Calculated properties

Ag1 Pd1 Se4 [P2/m] / DFT (r2SCAN) / NN Se–Se separation: 2.37 Å / minimum palladium–selenium bond distance d_min: 2.51 Å / minimum silver–selenium bond distance d_min: 2.57 Å
TlCuCoCl5 [P1] / r2SCAN+U+rVV10 / minimum cobalt–chlorine bond distance d_min: 2.25 Å / minimum copper–chlorine bond distance d_min: 2.27 Å / minimum thallium–chlorine bond distance d_min: 3.12 Å
Ag1 Au5 Zn2 [Pbam] / DFT (r2SCAN) / minimum silver–gold bond distance d_min: 2.83 Å / minimum gold–zinc bond distance d_min: 2.85 Å
Au4 In1 Mg2 Y1 [R-3m] / DFT (r2SCAN) / minimum magnesium–gold bond distance d_min: 2.78 Å / minimum gold–indium bond distance d_min: 2.90 Å / minimum yttrium–gold bond distance d_min: 3.03 Å
Co1 Fe1 Si2 Zr1 [I-4m2] / DFT (r2SCAN) / minimum cobalt–silicon bond distance d_min: 2.22 Å / minimum iron–silicon bond distance d_min: 2.22 Å / minimum zirconium–silicon bond distance d_min: 2.93 Å
Fe2 Hf1 Sn1 [Fm-3m] / DFT (r2SCAN) / minimum iron–hafnium bond distance d_min: 2.73 Å / minimum iron–tin bond distance d_min: 2.73 Å
Al5 Li1 Y6 [Cmmm] / DFT (r2SCAN) / minimum yttrium–aluminum bond distance d_min: 3.06 Å / minimum lithium–yttrium bond distance d_min: 3.14 Å
FrK2PdF5 [P4/mbm] / DFT (r2SCAN) / minimum palladium–fluorine bond distance d_min: 1.96 Å / minimum potassium–fluorine bond distance d_min: 2.64 Å / minimum francium–fluorine bond distance d_min: 3.11 Å
Cr1 Ni2 Pd6 [Fmmm] / DFT (r2SCAN) / minimum nickel–palladium bond distance d_min: 2.57 Å / minimum chromium–palladium bond distance d_min: 2.61 Å
C12H10Cl2HgN2O4 [P-1] / r2SCAN+rVV10 / minimum hydrogen–chlorine bond distance d_min: 2.58 Å
Cu6 K1 P2 [P4/mmm] / DFT (r2SCAN) / minimum copper–phosphorus bond distance d_min: 2.26 Å / NN Cu–Cu separation: 2.51 Å / minimum potassium–phosphorus bond distance d_min: 3.50 Å
Ca2 K3 O6 Os1 [C2/m] / DFT (r2SCAN) / minimum osmium–oxygen bond distance d_min: 2.01 Å / minimum calcium–oxygen bond distance d_min: 2.35 Å / minimum potassium–oxygen bond distance d_min: 2.64 Å
GdTeBr [Pmmn] / r2SCAN+rVV10 / minimum gadolinium–bromine bond distance d_min: 2.84 Å / minimum gadolinium–tellurium bond distance d_min: 3.07 Å
Cl2 F6 K3 W1 [P-3m1] / r2SCAN+U / minimum tungsten–fluorine bond distance d_min: 1.90 Å / minimum potassium–fluorine bond distance d_min: 2.97 Å / minimum potassium–chlorine bond distance d_min: 3.09 Å
MgV2O6 [C2/m] / DFT (r2SCAN) / minimum vanadium–oxygen bond distance d_min: 1.63 Å / minimum magnesium–oxygen bond distance d_min: 2.03 Å
P1 Sb1 Sn1 Sr2 [P21/m] / r2SCAN+rVV10 / minimum tin–phosphorus bond distance d_min: 2.60 Å / minimum tin–antimony bond distance d_min: 2.88 Å / minimum strontium–phosphorus bond distance d_min: 2.94 Å